First-principles data

1. tetragonal Ag₂BeGeSe₄ in I4̄: AMSET without the carriers' screening of phonons (r²SCAN's bands fitted to HSE06's, with spin-orbit coupling) hole mobility at 300 K (AMSET) 58 cm2/V·s, AMSET-calculated p-type power factor maximized over carrier concentration at 300 K 5.1 μW/(cm K²), S (AMSET, p = 10¹⁹ cm⁻³, T = 300 K) 251 μV/K, dimensionless figure of merit at 300 K, optimized over hole concentration, for an assumed phonon thermal conductivity 0.13, hole drift mobility along the second-best axis at T = 300 K from AMSET 44 cm2/V·s, 1/τ_POP (holes, pure crystal, 300 K) 47.3 per ps